DFT results

LiTi3N4 (Cmmm, no. 65); r2SCAN+DMFT at 600 K with no U on the anions; DMFT optical spectral weight below 0.5 eV relative to band theory: 91 %; T_vis of a 10 nm metal film from DMFT: 54 %; DMFT solar absorptance of a flat surface: 58.8 %; α(5000 nm) from DMFT: 43.0 per μm; R(5000 nm) from DMFT: 96 %; Eg from paramagnetic DMFT optics: 0.0 eV